First-principles data

- Dy₂O₃ (space group Ia-3), Ca_{Dy}, site 8a: 0 0 0: r²SCAN with HSE06 band edges (remark: further charges may be stable) number of unpaired electrons outside 4f shells in charge state 0 1, number of unpaired electrons outside 4f shells in charge state -1 0.00
- Pr₂MoB₂O₉ (space group P-1), Zr_{Pr}, Wyckoff site 2i, x = 0.34, y = 0.29, z = 0.95: r²SCAN with HSE06 band edges (remark: further charges may be stable) number of unpaired electrons outside 4f shells in charge state +1 0.00, number of unpaired electrons outside 4f shells in charge state 0 1
- BaTa₂O₆ (space group P-31m), Dy_{Ba}: r²SCAN with HSE06 band edges number of unpaired electrons outside 4f shells in charge state +1 0.00, number of unpaired electrons outside 4f shells in charge state 0 1, number of unpaired electrons outside 4f shells in charge state -1 0.00, number of unpaired electrons outside 4f shells in charge state -3 0.00
- Ca8AsP3I4 (space group R-3m), Pr on Ca's site, site 6c at 0 0 0.27: r²SCAN+rVV10 with HSE06 band edges (remark: further charges may be stable) number of unpaired electrons outside 4f shells in charge state +1 0.00, number of unpaired electrons outside 4f shells in charge state 0 1
- cubic BaF₂, Nd_{Ba}: r²SCAN with HSE06 band edges (remark: further charges may be stable) number of unpaired electrons outside 4f shells in charge state +1 0.00, number of unpaired electrons outside 4f shells in charge state 0 1
- NaErO₂ (space group C2/c), V_{Er}, reduced coordinates (0, 0.31, 0.25), position 4e: r²SCAN with HSE06 band edges (remark: further charges may be stable) number of unpaired electrons outside 4f shells in charge state +2 1, number of unpaired electrons outside 4f shells in charge state +1 0.00, number of unpaired electrons outside 4f shells in charge state -2 1, number of unpaired electrons outside 4f shells in charge state -3 0.00
- scheelite-type BaMoO₄, Pm_{Ba}: r²SCAN with HSE06 band edges (remark: further charges may be stable) number of unpaired electrons outside 4f shells in charge state +1 0.00, number of unpaired electrons outside 4f shells in charge state 0 1
- Ba2CaF6 (space group Immm), Nd on Ca's site: r²SCAN with HSE06 band edges (remark: further charges may be stable) number of unpaired electrons outside 4f shells in charge state +1 0.00, number of unpaired electrons outside 4f shells in charge state 0 1